First-principles data

Formula; Space group; System; Functional; Calculated Kane energy parameter of the lowest vertical band-to-band transition [eV]
trigonal LiSr2NCl2; No. 164; -; r²SCAN; 0.26
cubic Cs2NaMoF6; No. 225; gap: HSE06, wavelength: 589, thickness: 500; r²SCAN; 0.00
tetragonal LiAgMgI4; No. 82; -; r²SCAN+rVV10; 4.88
triclinic PtSi3P2; No. 1; -; r²SCAN+rVV10; 0.40
hexagonal CaAl2P2; No. 194; -; r²SCAN; 3.67
rhombohedral Na3Ag3Sb2; No. 166; gap: HSE06, wavelength: 589, thickness: 500; GGA-PBE; 4.33
tetragonal CsPb2Br5; No. 140; gap: HSE06, wavelength: 589, thickness: 500; r²SCAN+rVV10; 0.11
orthorhombic SrInCl3; No. 36; -; r²SCAN+rVV10; 0.02